DFT results

crystal; symmetry; system; method; cleavage energy [J/m²]
orthorhombic VS2; Cmce, no. 64; two-dimensional (2D) nanosheet, 2 layers; r2SCAN+D3(BJ); 0.5
monoclinic TaMoReSe6; Cm, no. 8; two-dimensional (2D) nanosheet, 1 layer; HSE06+D3; 0.3
trigonal AgInP2Se6; P-31c, no. 163; two-dimensional (2D) nanosheet, 4 layers; rVV10; 0.4
triclinic CuV2F12; P-1, no. 2; two-dimensional (2D) nanosheet, 2 layers; rVV10; 0.2
orthorhombic WOF3; Cmcm, no. 63; two-dimensional (2D) nanosheet, 1 layer; rVV10; 0.4
monoclinic TaMo3Se8; Pm, no. 6; two-dimensional (2D) nanosheet, 1 layer; rVV10; 0.5
orthorhombic WReS4; Pmmn, no. 59; two-dimensional (2D) nanosheet, 2 layers; rVV10; 0.5
In3Ga3SeTe5; Cm; sheet, 1 layer; rVV10; 0.3
monoclinic Sn2GeS2Se4; C2/m, no. 12; two-dimensional (2D) nanosheet, 2 layers; r2SCAN+D3(BJ)-ATM; 0.3
orthorhombic GaAlS3; Cmc21, no. 36; two-dimensional (2D) nanosheet, 2 layers; PET-OMat-S+D3(BJ) (machine-learned potential); 0.3
trigonal ScAgP2Se6; P-31c, no. 163; two-dimensional (2D) nanosheet, 4 layers; rVV10; 0.4
GaSBr; Pmn21; sheet, 3 layers; r2SCAN+D3(BJ); 0.2